{"formula": "As1 B1 Ba1 O5 (10-10) surface", "sg": "P3_121, trigonal", "xc": "G0W0@r2SCAN, with the vacuum from r2SCAN", "electron affinity χ of the lowest-energy surface from G_0W_0 [eV]": 1.91, "surface ionisation potential of the most stable crystal face from one-shot GW [eV]": 9.15}